DFT results

SrZnSi (P63/mmc, no. 194) by PET-OMAD-S (machine-learned potential) => volume of the unit cell 138.3 Å³, number of atoms in the cell 6, volume per atom 23.05 Å³
ordered V8Al0.5In0.5 (C2/m, no. 12) by PET-MAD-S 1.6 (machine-learned potential) => volume of the unit cell (36 atoms) 506.3 Å³
Mg2Co3O8 (R-3m, no. 166) by r2SCAN meta-GGA => volume of the unit cell (hexagonal axes, Z = 3) 377.9 Å³
Ca2NiPt3Ga4 (P-4m2, no. 115) by r2SCAN meta-GGA => volume of the unit cell (10 atoms) 182.1 Å³, volume per atom 18.21 Å³